Computed values

r²SCAN+rVV10 predicts that rhombohedral SrCs$_6$Cl$_8$ (#148) has a unit cell volume (hexagonal axes, Z = 3) of 1705 Å³. DFT (PBEsol) gives Co3TlAl2 (P4/mmm) a unit cell volume of 76.24 Å³ and a number of atoms in the cell of 6. DFT (r2SCAN) predicts that orthorhombic PtPb$_2$CaO$_6$ (#65) has a unit cell volume of 282.0 Å³ and a number of formula units Z of 2. r²SCAN+SOC gives HfRuN2 (Pmma) a unit cell volume (8 atoms) of 85.91 Å³. DFT (PBE) predicts that alpha-quartz germanium dioxide (#152) has a unit cell volume of 129.3 Å³ and a number of atoms in the cell of 9. r²SCAN+U gives rhombohedral Cr$_3$Lu$_2$O$_{12}$ (#155) a unit cell volume (hexagonal axes) of 958.8 Å³ and a number of atoms in the cell of 51. DFT (r2SCAN) predicts that hexagonal SnNiLi (#194) has a unit cell volume (Z = 2) of 90.90 Å³. DFT (PBEsol) gives Sr3VN3 (P63/m) a unit cell volume (14 atoms) of 268.8 Å³. DFT (r2SCAN) gives orthorhombic AlTi$_2$SiGe (#44) a unit cell volume of 154.3 Å³, a number of atoms in the cell of 10 and a volume per atom of 15.43 Å³. DFT (r2SCAN) predicts that trigonal SnGe$_{14}$Si (#156) has a unit cell volume of 373.9 Å³, a number of formula units Z of 1 and a volume per atom of 23.37 Å³. rMS-RPBEl gives tetragonal GaIr$_2$Ta (#139) a unit cell volume (Z = 2) of 119.3 Å³. DFT (r2SCAN) gives α-sodium hydroxide a unit cell volume of 126.8 Å³ and a number of formula units Z of 4.